{"compound": "Ca1 F6 Sn2", "space_group": "Fmm2", "method": "r2SCAN+rVV10", "unit-cell volume (36 atoms) [Å³]": 565.9}
{"compound": "ordered Al0.75Ga0.25As", "space_group": "Pm-3m", "method": "GFN1-xTB (tight binding)", "unit-cell volume (8 atoms) [Å³]": 137.7}
{"compound": "Cs3Rb3Cl2Br4", "space_group": "C2", "method": "GGA-PBEsol", "unit-cell volume (Z = 2) [Å³]": 994.0}
{"compound": "Co3 Cu1", "space_group": "R-3m", "method": "MACE-MPA-0 (machine-learned potential)", "unit-cell volume (hexagonal axes, Z = 3) [Å³]": 134.1}
{"compound": "Au1 Ir1 Ni2", "space_group": "Pmmm", "method": "PET-OMat-S (machine-learned potential)", "unit-cell volume [Å³]": 54.15, "number of formula units Z": 1, "volume per atom [Å³]": 13.54}
{"compound": "KCoO2", "space_group": "Pbca", "method": "r2SCAN+U+rVV10", "unit-cell volume [Å³]": 942.1, "number of atoms in the cell": 64, "volume per atom [Å³]": 14.72}
{"compound": "Bi1 Ga4 N1 P2", "space_group": "R3m", "method": "SevenNet-l3i5 (machine-learned potential)", "remark": "doubtful: it relaxed to a cell whose proportions differ from the given one's by over 8%", "unit-cell volume (hexagonal axes) [Å³]": 497.1, "number of formula units Z": 3, "volume per atom [Å³]": 20.71}
{"compound": "CdGa2Se2", "space_group": "R-3m", "method": "rev-vdW-DF2", "unit-cell volume (hexagonal axes, Z = 3) [Å³]": 409.2, "volume per atom [Å³]": 27.28}
{"compound": "In2 Se4 Zn1", "space_group": "R3m", "method": "r2SCAN+rVV10", "unit-cell volume (hexagonal axes, Z = 3) [Å³]": 547.9, "volume per atom [Å³]": 26.09}
{"compound": "C12H16Cl2AuN4O2", "space_group": "P-1", "method": "HSE06+D3(BJ)", "unit-cell volume (37 atoms) [Å³]": 376.1, "volume per atom [Å³]": 10.17}
{"compound": "Al4 Hf1 Ir5", "space_group": "P4/mmm", "method": "HSE", "unit-cell volume [Å³]": 140.6, "number of atoms in the cell": 10, "volume per atom [Å³]": 14.06}
{"compound": "Ir1 Sb5 Zr10", "space_group": "I422", "method": "r²SCAN", "unit-cell volume [Å³]": 696.6, "number of formula units Z": 2}
{"compound": "Ni4Au2Si7", "space_group": "C2/m", "method": "r2SCAN+rVV10", "unit-cell volume (Z = 2) [Å³]": 355.4}
{"compound": "Ba2SrCaS4", "space_group": "P2/m", "method": "SCAN+rVV10", "unit-cell volume [Å³]": 229.9, "number of formula units Z": 1}
{"compound": "P2 Pd1 Rb4 S8", "space_group": "P-1", "method": "r2SCAN+rVV10", "unit-cell volume [Å³]": 408.8, "number of formula units Z": 1}
{"compound": "C6 Nb1 Ta5", "space_group": "P-62m", "method": "r²SCAN", "unit-cell volume [Å³]": 145.5, "number of atoms in the cell": 12}